formula & method & result \\
\hline
2D heterostructure ScOBr/WS2 & HSE06 with r²SCAN's spin-orbit shift & computed band gap of WS2 2.04 eV; computed band gap of ScOBr 4.83 eV \\
2D heterostructure PbBi2Te4/WSe2 & HSE06 with r²SCAN's spin-orbit shift & computed band gap of WSe2 1.72 eV \\
2D heterostructure GaSe/Sb2Te2Se & HSE06 with r²SCAN's spin-orbit shift & computed band gap of Sb2Te2Se 0.762 eV; computed band gap of GaSe 2.983 eV \\
2D heterostructure PbO/Cu2WS4 & HSE06 with r²SCAN's spin-orbit shift & computed band gap of Cu2WS4 2.48 eV; computed band gap of PbO 3.56 eV \\